First-principles data

According to r2SCAN+U+rVV10, TlCaFeCl5 [C2/c] has a dNN(Fe–Cl) of 2.32 Å, a dNN(Ca–Cl) of 2.62 Å and a dNN(Tl–Cl) of 3.03 Å. According to r2SCAN, DyCoC [P42/mmc] has a dNN(Co–C) of 1.81 Å and a dNN(Dy–C) of 2.50 Å. At the r2SCAN level, Ta7Nb5 [Immm] shows a dNN(Ta–Nb) of 2.84 Å and a nearest-neighbour Ta–Ta distance of 2.87 Å. At the r2SCAN+rVV10 level, TlMgSbTe3 [P21/m] shows a dNN(Mg–Te) of 2.79 Å, a dNN(Sb–Te) of 2.87 Å and a dNN(Tl–Te) of 3.38 Å. At the r2SCAN level, La2Au3InAl4 [P-4m2] shows a dNN(Au–Al) of 2.50 Å, a dNN(In–Al) of 2.72 Å and a dNN(La–Al) of 3.36 Å. At the r2SCAN level, La6Zn5Ga [Cmmm] shows a dNN(La–Zn) of 3.22 Å and a dNN(La–Ga) of 3.24 Å. At the r2SCAN level, CsLiCdP2O7 [Pmc21] shows a dNN(P–O) of 1.51 Å, a dNN(Li–O) of 1.91 Å, a dNN(Cd–O) of 2.20 Å and a dNN(Cs–O) of 3.13 Å. According to r2SCAN, LaNi3Ir2 [Cmmm] has a nearest-neighbour Ni–Ni distance of 2.43 Å, a dNN(Ni–Ir) of 2.53 Å and a dNN(La–Ni) of 2.97 Å. According to r2SCAN, ordered Sc2Mg0.5Zn0.5Rh [R-3m] has a dNN(Sc–Zn) of 2.79 Å, a dNN(Sc–Rh) of 2.82 Å and a dNN(Sc–Mg) of 2.89 Å. According to r2SCAN, Ni4GeB [C2/c] has a dNN(Ni–B) of 2.06 Å and a dNN(Ni–Ge) of 2.33 Å. At the r2SCAN level, Sr4Pd2Ag [Cm] shows a dNN(Pd–Ag) of 2.89 Å, a nearest-neighbour Pd–Pd distance of 2.92 Å, a dNN(Sr–Pd) of 3.06 Å and a dNN(Sr–Ag) of 3.21 Å. At the r2SCAN level, GdNiCuSi2 [I-4m2] shows a dNN(Cu–Si) of 2.33 Å, a dNN(Ni–Si) of 2.33 Å and a dNN(Gd–Si) of 3.06 Å. According to r2SCAN+rVV10, Cs2BrF [P4/nmm] has a dNN(Cs–F) of 2.69 Å and a dNN(Cs–Br) of 3.68 Å. According to r2SCAN+rVV10, MnAuTe4 [C2/m] has a dNN(Au–Te) of 2.67 Å and a dNN(Mn–Te) of 2.75 Å. At the r2SCAN+rVV10 level, Cs6Au2HCl3 [C2/m] shows a dNN(Cs–H) of 3.33 Å, a dNN(Cs–Cl) of 3.40 Å and a dNN(Cs–Au) of 3.53 Å. At the r2SCAN level, SrPd8Cu4 [I4/mmm] shows a nearest-neighbour Cu–Cu distance of 2.48 Å, a dNN(Pd–Cu) of 2.57 Å, a nearest-neighbour Pd–Pd distance of 2.66 Å and a dNN(Sr–Pd) of 3.14 Å.